compound	space group	functional	result
orthorhombic ordered In0.75Ga0.25Sb	Pmm2, No. 25	r²SCAN+D4	cell volume 265.1 Å³; number of atoms in the cell 8; volume per atom 33.13 Å³
cubic GaCoMo	F-43m, No. 216	r²SCAN+rVV10	unit cell volume (12 atoms) 172.5 Å³
rhombohedral Al4In3LuO12	R3, No. 146	PBEsol	unit-cell volume (hexagonal axes, 60 atoms) 611.3 Å³
fcc copper	-	PBE	volume of the conventional unit cell (4 atoms) 48.25 Å³; volume per atom 12.06 Å³
cubic nickel (Ni)	Fm-3m, No. 225	r2SCAN	unit cell volume (4 atoms) 42.19 Å³
orthorhombic Bi2ScCs3	Ibam, No. 72	r²SCAN+rVV10	volume of the conventional unit cell 1165 Å³; number of atoms in the cell 24
Cu6HfZr2As6	P-31m	PET-OMAD-S (machine-learned potential)	volume of the conventional unit cell (Z = 1) 249.8 Å³
rhombohedral Sb2S2Te	R-3m, No. 166	PBEsol+D3	volume of the conventional unit cell (hexagonal axes) 379.1 Å³; number of atoms in the cell 15
hexagonal Nb3Ta2HfN6	P-6m2, No. 187	PET-OMat-S (machine-learned potential)	unit cell volume (Z = 1) 131.6 Å³; volume per atom 10.97 Å³
monoclinic Mg5AsP7	Cm, No. 8	PBEsol	cell volume 476.9 Å³; number of formula units Z 2
cubic indium nitride (InN)	F-43m, No. 216	PET-OMat-S (machine-learned potential)	volume of the unit cell 128.9 Å³; number of atoms in the cell 8
tetragonal Al2CuCo	P4/mmm, No. 123	r2SCAN	conventional cell volume 48.55 Å³; number of formula units Z 1; volume per atom 12.14 Å³
trigonal ordered SnS1.25Te0.75	P3m1, No. 156	r²SCAN+D3(BJ)	unit cell volume 315.4 Å³; number of atoms in the cell 12; volume per atom 26.28 Å³
monoclinic ordered Sc0.6In0.2Ga0.2N	Cm, No. 8	PBE	unit cell volume 230.2 Å³; number of atoms in the cell 20
orthorhombic LiAuNb	Cmme, No. 67	PET-OMat-S (machine-learned potential)	volume of the conventional unit cell 206.9 Å³; number of formula units Z 4; volume per atom 17.24 Å³
Nb5MnRu6	Immm	r2SCAN	unit cell volume (24 atoms) 371.3 Å³
hexagonal Sr3IrC3N3	P63/m, No. 176	r2SCAN	volume of the conventional unit cell (20 atoms) 370.2 Å³
orthorhombic BiMg2O6P	Cmcm, No. 63	r²SCAN+rVV10	unit-cell volume 486.0 Å³; number of atoms in the cell 40
orthorhombic MgLa2Si2	Cmmm, No. 65	r2SCAN	unit-cell volume (Z = 2) 259.1 Å³; volume per atom 25.91 Å³
triclinic Al4In4As5PSb2	P1, No. 1	PBEsol	unit cell volume 421.8 Å³; number of formula units Z 1; volume per atom 26.37 Å³
rhombohedral ordered AlSb0.625As0.375	R3, No. 146	r2SCAN	unit-cell volume (hexagonal axes, 48 atoms) 1188 Å³; volume per atom 24.74 Å³
Na3GdF6	R-3	r²SCAN+rVV10	cell volume V (hexagonal axes) 910.2 Å³; number of formula units Z 6
YAu3O3	P21/m	r2SCAN	volume of the conventional unit cell 1035 Å³; number of atoms in the cell 70
tetragonal BeCuCaSi2	I-4m2, No. 119	r²SCAN+rVV10	unit cell volume 154.0 Å³; number of formula units Z 2
rhombohedral PtSn3S7Te	R3m, No. 160	HSE06	volume of the conventional unit cell (hexagonal axes, Z = 3) 874.3 Å³; volume per atom 24.29 Å³
cubic InCu4Mg	F-43m, No. 216	r2SCAN	cell volume V (24 atoms) 341.0 Å³
monoclinic Y2Ca2S5	C2/m, No. 12	PBE	cell volume 461.5 Å³; number of formula units Z 2; volume per atom 25.64 Å³
orthorhombic La3BaTe4	Cmmm, No. 65	SevenNet-l3i5 (machine-learned potential)	unit cell volume (16 atoms) 590.8 Å³
orthorhombic Zn3MgTe4	Amm2, No. 38	PBEsol	cell volume 467.6 Å³; number of formula units Z 2
face-centered tetragonal indium	-	PET-MAD-S 1.6 (machine-learned potential)	unit cell volume 52.03 Å³; number of atoms in the cell 2
Ag3CuAl2	P3m1	OFR2	volume of the conventional unit cell 93.54 Å³; number of atoms in the cell 6; volume per atom 15.59 Å³
Co7Ir3	P3m1	PET-OMat-S (machine-learned potential)	unit-cell volume (Z = 1) 122.5 Å³